Computed values

Nb8Ni [I4/mmm]
functional: r2SCAN
unit-cell volume (18 atoms): 309.9 Å³

Re3Si4 [I4/mmm]
functional: PET-MAD-S 1.6 (machine-learned potential)
volume of the unit cell (Z = 2): 182.8 Å³